r2SCAN predicts that Ba$_{3}$PdSn$_{2}$O$_{9}$ (space group P$\bar{3}$m1) has a 5p-projected electron count per Ba site in the occupied bands of 5.9, a mean energy of the filled barium 5p states measured from the valence band edge of -10.29 eV, a 4d-projected electron count per Pd site in the occupied bands of 7.9, a mean energy of the filled palladium 4d states measured from the valence band edge of -3.50 eV, a 5s-projected electron count per Sn site in the occupied bands of 0.6 and a mean energy of the filled tin 5s states measured from the valence band edge of -7.05 eV.
r2SCAN gives Ba$_{4}$SrAu$_{4}$ (space group C2/m) a 5p-projected electron count per Ba site in the occupied bands of 6.0, an occupied Ba 5p band center relative to the Fermi level of -14.41 eV, a 5d-projected electron count per Au site in the occupied bands of 9.9 and an occupied Au 5d band center relative to the Fermi level of -4.77 eV.
r2SCAN predicts that La$_{2}$RhIn (space group Cmcm) has a 5d-projected electron count per La site in the occupied bands of 2.1, an occupied La 5d band center relative to the Fermi level of -1.90 eV, a 4f-projected electron count per La site in the occupied bands of 0.2, an occupied La 4f band center relative to the Fermi level of -1.82 eV, a 4d-projected electron count per Rh site in the occupied bands of 8.3 and an occupied Rh 4d band center relative to the Fermi level of -2.61 eV.
r2SCAN predicts that BaRh$_{2}$Zn$_{2}$ (space group I4/mmm) has a 5p-projected electron count per Ba site in the occupied bands of 6.0, an occupied Ba 5p band center relative to the Fermi level of -12.92 eV, a 4d-projected electron count per Rh site in the occupied bands of 8.9, an occupied Rh 4d band center relative to the Fermi level of -1.54 eV, a 3d-projected electron count per Zn site in the occupied bands of 10 and an occupied Zn 3d band center relative to the Fermi level of -6.78 eV.
r2SCAN+rVV10 predicts that HfTa2Se6 (space group C2/m) has a 5d-projected electron count per Hf site in the occupied bands of 2.8, a 5d-projected electron count per Ta site in the occupied bands of 3.8, a 4p-projected electron count per Se site in the occupied bands of 4.4 and an occupied Se 4p band center relative to the Fermi level of -3.57 eV.
r2SCAN predicts that Pu$_{2}$Os$_{3}$Si (space group R$\bar{3}$m) has a 3p-projected electron count per Si site in the occupied bands of 2.6 and an occupied Si 3p band center relative to the Fermi level of -4.20 eV.
r2SCAN+rVV10 gives Pb2SnS3 (space group Imm2) a 3p-projected electron count per S site in the occupied bands of 4.6 and a mean energy of the filled sulfur 3p states measured from the valence band edge of -3.35 eV.
r2SCAN gives Ba2CaIn3Sn4 (space group P-4m2) a 5s-projected electron count per Sn site in the occupied bands of 1.5, an occupied Sn 5s band center relative to the Fermi level of -7.09 eV, a 5p-projected electron count per Sn site in the occupied bands of 3.0 and an occupied Sn 5p band center relative to the Fermi level of -2.42 eV.
r2SCAN gives Sr2YCu3O7 (space group Pmmm) a 4d-projected electron count per Y site in the occupied bands of 1.2, an occupied Y 4d band center relative to the Fermi level of -3.96 eV, a 3d-projected electron count per Cu site in the occupied bands of 9.2, an occupied Cu 3d band center relative to the Fermi level of -2.94 eV, a 2p-projected electron count per O site in the occupied bands of 5.1 and an occupied O 2p band center relative to the Fermi level of -3.12 eV.
r2SCAN gives Mo$_{2}$Mn$_{3}$Ni (space group P6$_{3}$/mmc) a 4d-projected electron count per Mo site in the occupied bands of 5.4, an occupied Mo 4d band center relative to the Fermi level of -2.30 eV, a 3d-projected electron count per Mn site in the occupied bands of 5.7, an occupied Mn 3d band center relative to the Fermi level of -3.01 eV, a 3d-projected electron count per Ni site in the occupied bands of 8.8 and an occupied Ni 3d band center relative to the Fermi level of -2.44 eV.
r2SCAN predicts that YRhIn (space group Pnma) has a 5p-projected electron count per In site in the occupied bands of 2.2 and an occupied In 5p band center relative to the Fermi level of -2.75 eV.
r2SCAN predicts that BaSn$_{2}$ (space group P$\bar{3}$m1) has a 5p-projected electron count per Ba site in the occupied bands of 6.0, an occupied Ba 5p band center relative to the Fermi level of -14.49 eV, a 5s-projected electron count per Sn site in the occupied bands of 1.6, an occupied Sn 5s band center relative to the Fermi level of -7.66 eV, a 5p-projected electron count per Sn site in the occupied bands of 3.1 and an occupied Sn 5p band center relative to the Fermi level of -2.75 eV.
r2SCAN gives AcPt$_{3}$Zn$_{2}$ (space group P6/mmm) a 3d-projected electron count per Zn site in the occupied bands of 9.9 and an occupied Zn 3d band center relative to the Fermi level of -7.61 eV.
r2SCAN gives Ba$_{4}$PtTi$_{2}$O$_{10}$ (space group Cmce) a 5p-projected electron count per Ba site in the occupied bands of 5.9, a mean energy of the filled barium 5p states measured from the valence band edge of -11.30 eV, a 5d-projected electron count per Pt site in the occupied bands of 7.6, a mean energy of the filled platinum 5d states measured from the valence band edge of -3.73 eV, a 3d-projected electron count per Ti site in the occupied bands of 2.0 and a mean energy of the filled titanium 3d states measured from the valence band edge of -3.47 eV.
r2SCAN predicts that BiSc$_{2}$NbO$_{8}$ (space group Cmmm) has a 6s-projected electron count per Bi site in the occupied bands of 1.0, a mean energy of the filled bismuth 6s states measured from the valence band edge of -9.04 eV, a 6p-projected electron count per Bi site in the occupied bands of 1.0, a mean energy of the filled bismuth 6p states measured from the valence band edge of -4.46 eV, a 3d-projected electron count per Sc site in the occupied bands of 1.1 and a mean energy of the filled scandium 3d states measured from the valence band edge of -2.77 eV.
r2SCAN predicts that TbRuGa3 (space group Pm-3m) has a 5d-projected electron count per Tb site in the occupied bands of 2.4, an occupied Tb 5d band center relative to the Fermi level of -2.69 eV, a 4d-projected electron count per Ru site in the occupied bands of 7.4, an occupied Ru 4d band center relative to the Fermi level of -2.06 eV, a 4s-projected electron count per Ga site in the occupied bands of 1.0 and an occupied Ga 4s band center relative to the Fermi level of -6.59 eV.